First-principles data

crystal; symmetry; theory; result
C14 TiZn2; P63/mmc; PET-OMAD-S (machine-learned potential); "volume of the conventional unit cell 172.2 Å³; number of atoms in the cell 12"
SrCa3Cu2; Amm2; r2SCAN meta-GGA; "volume of the conventional unit cell 382.8 Å³; number of formula units Z 2; volume per atom 31.90 Å³"
Ca2Pd2Cu; Immm; DFT (PBEsol); volume of the conventional unit cell (Z = 2) 200.4 Å³
LiRh; P-6m2; r2SCAN meta-GGA; volume of the conventional unit cell (2 atoms) 26.24 Å³
orthorhombic Ti2BiAs3; Fmm2, No. 42; DFT-LDA; volume of the conventional unit cell (Z = 4) 428.4 Å³
monoclinic HgZn5Te6; Cm, No. 8; Stillinger-Weber (force field); volume of the conventional unit cell (Z = 2) 700.8 Å³
tetragonal CoAgCu2; P4/mmm, No. 123; DFT-LDA; "volume of the conventional unit cell 47.99 Å³; number of atoms in the cell 4"
Rh4As4Se3S; Cm; MACE-MPA-0+D3(BJ) (machine-learned potential); volume of the conventional unit cell (24 atoms) 428.0 Å³
Li2CdF4; Cmmm; r2SCAN meta-GGA; volume of the conventional unit cell (Z = 2) 168.8 Å³
B19 MoRh; -; DFT (PBEsol); volume of the conventional unit cell (Z = 2) 56.99 Å³
tetragonal dimagnesium silicide; P4/nmm, No. 129; vdW-DF2; "volume of the conventional unit cell (6 atoms) 127.0 Å³; volume per atom 21.17 Å³"
tetragonal Li2TlI3; P-4m2, No. 115; PET-MAD-S 1.6 (machine-learned potential); "volume of the conventional unit cell 206.4 Å³; number of atoms in the cell 6"